DFT results

[PBEsol+DMFT] LaCoNiAs2, (100) film, about 8 Å thick: Sommerfeld coefficient γ = 22.295 mJ/(mol K²)
[r2SCAN meta-GGA] rhombohedral iron zinc carbide (Fe₂ZnC) (R-3m): convex hull distance ΔE_hull = 184 meV/atom, cohesive energy Ec = 4.43 eV atom⁻¹, Fermi-level density of states = 0.71 per eV per atom, Sommerfeld parameter γ from the bare DOS at EF = 6.72 mJ/(mol K²), mass density = 7.44 g/cm3
[r2SCAN+rVV10] orthorhombic scandium indium sulfide (ScInS₃) (Cmc2₁): CV,m at 50 K = 30.0 J/(mol K), CV,m at 100 K = 65.0 J/(mol K), CV,m at 200 K = 101.0 J/(mol K), CV,m at 298 K = 113.0 J/(mol K), CV,m at 600 K = 121.5 J/(mol K), CV,m at 1000 K = 123.5 J/(mol K)
[r2SCAN meta-GGA] BiCu2O2(PO4) (Pnma): 50 K vibrational entropy = 18 J/(mol K), 100 K vibrational entropy = 59 J/(mol K), 200 K vibrational entropy = 139 J/(mol K), 298 K vibrational entropy = 205 J/(mol K), 600 K vibrational entropy = 349 J/(mol K), 1000 K vibrational entropy = 468 J/(mol K)
[PET-OMAD-S (machine-learned potential)] tetragonal ordered YSb₀.₅As₀.₅ (P4/mmm): directionally averaged linear coefficient of thermal expansion (CTE) at 300 K = 10.81 ×10⁻⁶ K⁻¹, mean Gruneisen parameter ⟨γ⟩ (300 K) = 1.589, isobaric heat capacity Cp at T = 300 K = 48.76 J/(mol K), third-law entropy at 298.15 K = 75.38 J/(mol K)
[r2SCAN meta-GGA] rhombohedral Al₈C₃N₄ (R-3m): 50 K vibrational entropy = 3 J/(mol K), 100 K vibrational entropy = 20 J/(mol K), 200 K vibrational entropy = 92 J/(mol K), 298 K vibrational entropy = 172 J/(mol K), 600 K vibrational entropy = 375 J/(mol K), 1000 K vibrational entropy = 550 J/(mol K)
[r2SCAN meta-GGA] tetragonal barium gold indium germanide (BaAu₂InGe) (P4/nmm): convex hull distance ΔE_hull = 1 meV/atom, cohesive energy Ec = 3.64 eV atom⁻¹, Fermi-level density of states = 0.44 per eV per atom, Sommerfeld parameter γ from the bare DOS at EF = 5.20 mJ/(mol K²), mass density = 9.84 g/cm3, E_form (SOC) = -0.616 eV atom⁻¹
[r2SCAN+rVV10] monoclinic rubidium lanthanum protactinium telluride (Rb₂LaPaTe₄) (P2/m): convex hull distance ΔE_hull = 21 meV/atom, cohesive energy Ec = 4.27 eV atom⁻¹, Fermi-level density of states = 0.28 per eV per atom, Sommerfeld parameter γ from the bare DOS at EF = 5.28 mJ/(mol K²), mass density = 5.58 g/cm3, E_form (SOC) = -1.418 eV atom⁻¹
[r2SCAN meta-GGA] Ag₃Sn with 5 of 18 Ag atoms replaced by Zn (remark: it fails the test of stability): volume change relative to the constituent elements = -3.36 %, enthalpy of formation = 0.0383 eV/atom, energy above the convex hull of competing phases = 0.058 eV/atom
[r2SCAN+rVV10] trigonal Cu₃P₂S₈ (P-3m1): convex hull distance ΔE_hull = 64 meV/atom, cohesive energy Ec = 3.62 eV atom⁻¹, Fermi-level density of states = 0.04 per eV per atom, Sommerfeld parameter γ from the bare DOS at EF = 1.2 mJ/(mol K²), mass density = 3.11 g/cm3
[r2SCAN meta-GGA] Sc2MnAl (P4/mmm): convex hull distance ΔE_hull = 37 meV/atom, cohesive energy Ec = 4.01 eV atom⁻¹, Fermi-level density of states = 0.71 per eV per atom, Sommerfeld parameter γ from the bare DOS at EF = 6.72 mJ/(mol K²), mass density = 3.68 g/cm3
[r2SCAN meta-GGA] orthorhombic yttrium scandium selenide (YSc₃Se₄) (Cmmm): convex hull distance ΔE_hull = 37 meV/atom, cohesive energy Ec = 5.13 eV atom⁻¹, Fermi-level density of states = 0.58 per eV per atom, Sommerfeld parameter γ from the bare DOS at EF = 10.96 mJ/(mol K²), mass density = 5.26 g/cm3
[r2SCAN meta-GGA] tetragonal Sc₂Mn₂Si₂C (I4/mmm): convex hull distance ΔE_hull = 53 meV/atom, cohesive energy Ec = 5.06 eV atom⁻¹, Fermi-level density of states = 0.52 per eV per atom, Sommerfeld parameter γ from the bare DOS at EF = 8.54 mJ/(mol K²), mass density = 4.25 g/cm3
[r2SCAN meta-GGA] cubic Cu-Ag compound Cu₇Ag (Fm-3m): 50 K vibrational entropy = 22.4 J/(mol K), 100 K vibrational entropy = 88.0 J/(mol K), 200 K vibrational entropy = 197.6 J/(mol K), 298 K vibrational entropy = 271.2 J/(mol K), 600 K vibrational entropy = 407.2 J/(mol K), 1000 K vibrational entropy = 508.0 J/(mol K)
[r2SCAN meta-GGA] tetragonal hafnium cobalt phosphide (HfCo₄P₂) (P4₂/mnm): convex hull distance ΔE_hull = 66 meV/atom, cohesive energy Ec = 5.23 eV atom⁻¹, Fermi-level density of states = 0.53 per eV per atom, Sommerfeld parameter γ from the bare DOS at EF = 8.68 mJ/(mol K²), mass density = 9.55 g/cm3, E_form (SOC) = -0.650 eV atom⁻¹
[r2SCAN meta-GGA] Cr4GeSe8 (F-43m): CV,m at 50 K = 87 J/(mol K), CV,m at 100 K = 199 J/(mol K), CV,m at 200 K = 281 J/(mol K), CV,m at 298 K = 303 J/(mol K), CV,m at 600 K = 318 J/(mol K), CV,m at 1000 K = 322 J/(mol K)